Simulation summary

Calculations on Sr3Ta3Ni4 in #57 with r2SCAN (remark: the magnetic order is undecided) yield a maximum atomic magnetic moment μ_max of 0.18 μ_B, a magnetization of 0.02 T and an abs(P(EF)) of 2 %.
With r2SCAN, we obtain for CaTiC in P4/nmm a maximum atomic magnetic moment μ_max of 0.16 μ_B, a magnetization of 0.00 T, an abs(P(EF)) of 0.00 % and an E(lowest non-FM order) − E(FM) of -31 meV per magnetic atom.